Calculated properties

## Pd(111) on CaO(001) (rock salt structure)
r2SCAN+rVV10 results
remark: this method failed a lab check: a work of adhesion's change between two substrates
work of separation W<sub>sep</sub>: 1.20 J/m^2
work of adhesion (lesser of the work of separation and twice the metal surface energy): 1.20 J/m^2
Young–Dupré contact angle: 111 °

## monoclinic F<sub>3</sub>V [P2<sub>1</sub>/c, no. 14]
r2SCAN+U shifted to the HSE06 gap results
E<sub>onset</sub> (direct absorption, α = 1/μm): 3.18 eV
calculated optical absorption onset relative to E<sub>g</sub>: 0.30 eV
E<sub>onset</sub> (direct absorption, α = 10/μm): 3.29 eV
direct contribution to the absorption coefficient at 589 nm: 0.00 per μm
limiting efficiency of a 0.5-micrometre-thick solar cell based on the direct absorption spectrum: 3.0 %

## rhombohedral Cu<sub>5</sub>Ir [R32, no. 155]
r²SCAN results
ΔE<sub>f</sub>: 0.07 eV atom⁻¹

## tetragonal Al<sub>4</sub>GaP<sub>5</sub> [I-4, no. 82], +0.5% (110) biaxial strain
PBEsol+SOC results
calculated smallest direct gap: 1.888 eV